Simulation summary

CeAg2Cl8 (C2/c) was studied in r²SCAN+rVV10, where its ΔE_hull equals 78 meV atom⁻¹, its cohesion energy equals 3.21 eV atom⁻¹ and its volumetric mass density equals 3.58 g cm⁻³.
Cu4HfS4 (I-42m, no. 121) was studied in r2SCAN, where its ΔE_hull equals 57 meV atom⁻¹, its cohesion energy equals 4.45 eV atom⁻¹, its volumetric mass density equals 5.69 g cm⁻³ and its formation energy E_f calculated with spin–orbit coupling (SOC) equals -0.699 eV atom⁻¹.
Pb2IF3 (Cmcm, no. 63) was studied in r2SCAN, where its ΔE_hull equals 40 meV atom⁻¹, its cohesion energy equals 3.67 eV atom⁻¹, its volumetric mass density equals 6.72 g cm⁻³ and its formation energy E_f calculated with spin–orbit coupling (SOC) equals -1.966 eV atom⁻¹.
Ba3In2(HPO3)6 (R-3, no. 148) was studied in r2SCAN, where its ΔE_hull equals 0.0 meV atom⁻¹, its cohesion energy equals 4.92 eV atom⁻¹ and its volumetric mass density equals 3.75 g cm⁻³.
Within r²SCAN+rVV10, Rb2MgNp2Se6 (C2/m, no. 12) is found to have a ΔE_hull of 18 meV atom⁻¹, a cohesion energy of 4.26 eV atom⁻¹, a volumetric mass density of 5.40 g cm⁻³ and a formation energy E_f calculated with spin–orbit coupling (SOC) of -1.571 eV atom⁻¹.
Within r²SCAN+U+rVV10, Li2MnGeBr6 (R3, no. 146) is found to have a ΔE_hull of 32 meV atom⁻¹ and a volumetric mass density of 4.14 g cm⁻³.
Within r²SCAN+rVV10, CsNaPdBi2 (Cmcm, no. 63) is found to have a ΔE_hull of 15 meV atom⁻¹, a cohesion energy of 2.73 eV atom⁻¹, a volumetric mass density of 6.85 g cm⁻³ and a formation energy E_f calculated with spin–orbit coupling (SOC) of -0.435 eV atom⁻¹.
Al2VBr8 (C2/c, no. 15) was studied in r²SCAN+U+rVV10, where its ΔE_hull equals 0.0 meV atom⁻¹ and its volumetric mass density equals 3.76 g cm⁻³.
TaSBr (F-43m, no. 216) was studied in r2SCAN, where its ΔE_hull equals 32 meV atom⁻¹, its cohesion energy equals 5.21 eV atom⁻¹, its volumetric mass density equals 7.16 g cm⁻³ and its formation energy E_f calculated with spin–orbit coupling (SOC) equals -1.121 eV atom⁻¹.
InSbTe3 (Pnma, no. 62) was studied in r²SCAN+rVV10, where its ΔE_hull equals 36 meV atom⁻¹, its cohesion energy equals 2.83 eV atom⁻¹, its volumetric mass density equals 5.90 g cm⁻³ and its formation energy E_f calculated with spin–orbit coupling (SOC) equals -0.231 eV atom⁻¹.
Within r²SCAN+rVV10, C12H8Ag2N4 (C2/c) is found to have a ΔE_hull of 222 meV atom⁻¹, a cohesion energy of 5.19 eV atom⁻¹ and a volumetric mass density of 2.70 g cm⁻³.
Within r²SCAN+rVV10, C11H19NO (P-1, no. 2) is found to have a ΔE_hull of 83 meV atom⁻¹, a cohesion energy of 4.48 eV atom⁻¹ and a volumetric mass density of 1.15 g cm⁻³.
GaV2O6 (P42nm, no. 102) was studied in r²SCAN+U, where its ΔE_hull equals 60 meV atom⁻¹ and its volumetric mass density equals 5.05 g cm⁻³.
Li2PbTa2O7 (I4/mmm, no. 139) was studied in r2SCAN, where its ΔE_hull equals 25 meV atom⁻¹, its cohesion energy equals 6.13 eV atom⁻¹, its volumetric mass density equals 8.09 g cm⁻³ and its formation energy E_f calculated with spin–orbit coupling (SOC) equals -2.618 eV atom⁻¹.
Within r²SCAN+rVV10, C13H21ClO4 (P-1) is found to have a ΔE_hull of 139 meV atom⁻¹, a cohesion energy of 4.49 eV atom⁻¹ and a volumetric mass density of 1.39 g cm⁻³.
Within r2SCAN, Y3IrO6 (R-3, no. 148) is found to have a ΔE_hull of 78 meV atom⁻¹, a cohesion energy of 6.70 eV atom⁻¹, a volumetric mass density of 6.83 g cm⁻³ and a formation energy E_f calculated with spin–orbit coupling (SOC) of -3.056 eV atom⁻¹.
Cs2OsO2F4 (I4/mmm) was studied in r2SCAN, where its ΔE_hull equals 9 meV atom⁻¹, its cohesion energy equals 4.32 eV atom⁻¹, its volumetric mass density equals 4.99 g cm⁻³ and its formation energy E_f calculated with spin–orbit coupling (SOC) equals -2.254 eV atom⁻¹.
Within r²SCAN+rVV10, C2H8N4O4Se (P-1, no. 2) is found to have a ΔE_hull of 121 meV atom⁻¹, a cohesion energy of 4.15 eV atom⁻¹ and a volumetric mass density of 2.18 g cm⁻³.
Ca4RuO6 (R-3c, no. 167) was studied in r2SCAN, where its ΔE_hull equals 15 meV atom⁻¹, its cohesion energy equals 5.56 eV atom⁻¹ and its volumetric mass density equals 4.25 g cm⁻³.
Within r²SCAN+rVV10, Rb2KScBr6 (C2/m, no. 12) is found to have a ΔE_hull of 22 meV atom⁻¹, a cohesion energy of 3.56 eV atom⁻¹ and a volumetric mass density of 3.46 g cm⁻³.
Sr2NbMoO6 (Fm-3m, no. 225) was studied in r²SCAN+U, where its ΔE_hull equals 21 meV atom⁻¹ and its volumetric mass density equals 5.76 g cm⁻³.
C12H11N3O4 (P21, no. 4) was studied in r²SCAN+rVV10, where its ΔE_hull equals 291 meV atom⁻¹, its cohesion energy equals 5.02 eV atom⁻¹ and its volumetric mass density equals 1.55 g cm⁻³.
CuP3O9 (Cc) was studied in r2SCAN, where its ΔE_hull equals 20 meV atom⁻¹, its cohesion energy equals 4.97 eV atom⁻¹ and its volumetric mass density equals 3.26 g cm⁻³.
Na4Ni3MnO8 (C2/m, no. 12) was studied in r²SCAN+U, where its ΔE_hull equals 10 meV atom⁻¹ and its volumetric mass density equals 4.70 g cm⁻³.